Computed values

MgThN2 [Imma, orthorhombic] by r2SCAN => conventional cell volume 247.2 Å³, number of atoms in the cell 16
delafossite CuAlO2 [R-3m, rhombohedral] by PET-OMAD-S (machine-learned potential) => conventional cell volume (hexagonal axes) 119.0 Å³, number of atoms in the cell 12
Ti3GaC2 [P6_3/mmc, hexagonal] by MS-B86bl => conventional cell volume 150.7 Å³, number of formula units Z 2
La11TcTe11S6I [Cm, monoclinic] by r2SCANh => conventional cell volume (60 atoms) 1954 Å³
Cd3ZnTe4 [Pmm2, orthorhombic] by PBEsol => conventional cell volume 259.9 Å³, number of formula units Z 1
PbCu2Sn3S8 [R-3m, rhombohedral] by r2SCAN => conventional cell volume (hexagonal axes, 42 atoms) 1034 Å³
Li2USn3Se6 [C2/m, monoclinic] by r2SCAN+rVV10 => conventional cell volume 608.4 Å³, number of atoms in the cell 24
BiSbS3 [Cc, monoclinic] by LDA => conventional cell volume (20 atoms) 470.6 Å³, volume per atom 23.53 Å³
Ru3Pd2Ge2Si3 [Cmmm, orthorhombic] by SevenNet-l3i5 (machine-learned potential) (remark: doubtful: it relaxed to a cell whose proportions differ from the given one's by over 8%) => conventional cell volume (20 atoms) 285.3 Å³
U2Ir2Sn [P4/mbm, tetragonal] by PBEsol => conventional cell volume (Z = 2) 200.5 Å³
TiNbRu [I4mm, tetragonal] by HSE06 => conventional cell volume 93.54 Å³, number of atoms in the cell 6
PbCuOS [Pmmm] by PBE => conventional cell volume (4 atoms) 73.27 Å³, volume per atom 18.32 Å³
V6GeSi [Pm-3, cubic] by PET-OMat-S (machine-learned potential) => conventional cell volume 106.2 Å³, number of formula units Z 1
Ga24GeSi7C8N24 [Cm] by r2SCANh => conventional cell volume 1409 Å³, number of atoms in the cell 128, volume per atom 11.01 Å³
ordered Ba0.5Sr0.5F [C2/m, monoclinic] by BLYP => conventional cell volume 229.6 Å³, number of atoms in the cell 8, volume per atom 28.70 Å³
SrMg2VF8 [Cmmm, orthorhombic] by r2SCAN+U => conventional cell volume (Z = 2) 316.3 Å³